We ran r2SCAN+U on MoCaF₅ (space group P2₁/c, No. 14) and found that its absolute difference between majority- and minority-spin VBM energies is 2.99 eV and its onset of opposite-spin states above the bottom of the conduction band is 0.42 eV.
When Cs4N2Br3 (space group C2/c) is calculated with r2SCAN+rVV10, the absolute difference between majority- and minority-spin VBM energies is 3.92 eV and the onset of opposite-spin states above the bottom of the conduction band is 0.04 eV.
When GdO₂H₂Cl (space group Pnma, No. 62) is calculated with r2SCAN+rVV10, the absolute difference between majority- and minority-spin VBM energies is 0.01 eV and the onset of opposite-spin states above the bottom of the conduction band is 0.04 eV.
We ran r2SCAN on KEuFeH6 (space group F-43m) and found that its absolute difference between majority- and minority-spin VBM energies is 1.49 eV and its onset of opposite-spin states above the bottom of the conduction band is 0.59 eV.
When IrFeRbO₆ (space group C2, No. 5) is calculated with r2SCAN+U, the absolute difference between majority- and minority-spin VBM energies is 0.25 eV and the onset of opposite-spin states above the bottom of the conduction band is 0.06 eV.
When PuNp₃K₄Se₈ (space group R3̄m, No. 166) is calculated with r2SCAN+rVV10, the absolute difference between majority- and minority-spin VBM energies is 1.79 eV and the onset of opposite-spin states above the bottom of the conduction band is 0.85 eV.
We ran r2SCAN+rVV10 on C₁₀H₁₀Br₂Cl₄CuN₂ (space group P1̄, No. 2) and found that its absolute difference between majority- and minority-spin VBM energies is 0.23 eV and its onset of opposite-spin states above the bottom of the conduction band is 1.37 eV.
When AgVS₂O₈ (space group R3̄, No. 148) is calculated with r2SCAN+U, the absolute difference between majority- and minority-spin VBM energies is 0.81 eV and the onset of opposite-spin states above the bottom of the conduction band is 1.27 eV.
We ran r2SCAN+rVV10 on Cs3Bi2PuTe6 (space group C2/m) and found that its absolute difference between majority- and minority-spin VBM energies is 0.52 eV and its onset of opposite-spin states above the bottom of the conduction band is 0.61 eV.
We ran r2SCAN+rVV10 on TlLa7Cl12 (space group R-3) and found that its absolute difference between majority- and minority-spin VBM energies is 0.01 eV and its onset of opposite-spin states above the bottom of the conduction band is 0.02 eV.
We ran r2SCAN+U on double perovskite ReFeCa₂O₆ and found that its absolute difference between majority- and minority-spin VBM energies is 1.37 eV and its onset of opposite-spin states above the bottom of the conduction band is 0.48 eV.
When C12H10CuN4O11 (space group P-1) is calculated with r2SCAN+rVV10, the absolute difference between majority- and minority-spin VBM energies is 0.00 eV and the onset of opposite-spin states above the bottom of the conduction band is 0.28 eV.